At the r²SCAN level, Sb₃PoO₉ [Cmcm] shows a net magnetic moment of 0.00 μB/formula unit.

At the r²SCAN level, Sr₄La₄BeAl₅HfReO₂₄ [Cm] shows a total magnetic moment of 0.00 μB/formula unit.

At the r2SCAN+U level, LiFeF₃ [Fddd] (remark: the magnetic order is undecided) shows a total spin moment of 4.0 μB per formula unit.

At the r²SCAN level, ArTl2F6 [Fm-3m] shows a total spin moment of 0.00 μB/formula unit.

At the r²SCAN level, Bi2Ir2O7 [Imma] shows a magnetic moment of 0.00 μB per formula unit.

According to HSE06, Ti2SnO6 [P42/mnm] has a total magnetic moment per formula unit of 0.00 μB.

According to HSE06, EuFCl [P4/nmm] has a magnetic moment per formula unit of 7.00 μB.

At the r²SCAN level, Hf₂VAl₃ [P6₃/mmc] shows a magnetic moment of 2.05 μB/formula unit.